B3LYP run on Ta4AlC3 (space group P6_3/mmc, #194) finished: unit cell volume = 207.2 Å³, number of formula units Z = 2
BEEF-vdW run on Cu4HfTe4 (space group I-42m, #121) finished: unit cell volume (Z = 2) = 467.2 Å³